{"formula": "tetragonal AgIn3Sb2Te2 (001)", "sg": "P-4m2", "case": "terminated by half a plane of Ag, with Te beneath", "xc": "r2SCAN+rVV10", "surface energy [J/m²]": 0.29}
{"formula": "orthorhombic SrHN (001)", "sg": "Pnma", "case": "film 11.1 angstroms in thickness", "xc": "PET-OMat-S (machine-learned potential)", "surface energy [J/m²]": 0.35}
{"formula": "tetragonal Cs9TaAs8I6 (201)", "sg": "P4", "xc": "r2SCAN+rVV10", "remark": "perhaps lowered by a distortion", "surface energy [J/m²]": 0.20}
{"formula": "one-dimensional long-period superstructure PdCu3 (100)", "sg": "P4/mmm", "xc": "DFT-r2SCAN", "surface energy [J/m²]": 1.76}
{"formula": "CaPtAl", "sg": "Pnma", "case": "(101) surface", "xc": "DFT-r2SCAN", "surface energy [J/m²]": 0.84}
{"formula": "hexagonal Sc5Bi3S (10-10)", "sg": "P63/mcm", "case": "Bi-terminated, with Sc beneath", "xc": "DFT-r2SCAN", "surface energy [J/m²]": 0.81}
{"formula": "RbNaZnS2", "sg": "C2/c", "case": "(001) surface, 10.6 Å film", "xc": "DFT-HSE06", "surface energy [J/m²]": 0.29}
{"formula": "rhombohedral Sc4RhPt2Zn (10-10)", "sg": "R-3m", "case": "film 6.6 angstroms in thickness", "xc": "DFT-HSE06", "remark": "doubtful: it includes the strain energy of another functional's geometry", "surface energy [J/m²]": 1.55}
{"formula": "tetragonal Ta2CrB2 (100)", "sg": "P4/mbm", "case": "terminated by half a plane of Cr, with B beneath", "xc": "DFT-r2SCAN", "surface energy [J/m²]": 3.96}
{"formula": "monoclinic BaYAlTiO6 (111)", "sg": "Pc", "xc": "DFT-r2SCAN", "surface energy [J/m²]": 1.22}
{"formula": "cubic antiperovskite Mg3PN (110)", "xc": "DFT-r2SCAN", "remark": "may be polar", "surface energy [J/m²]": 2.38}
{"formula": "NiCu2ZnGa", "sg": "I4mm", "case": "(112) surface, no spin", "xc": "DFT-r2SCAN", "surface energy [J/m²]": 1.48}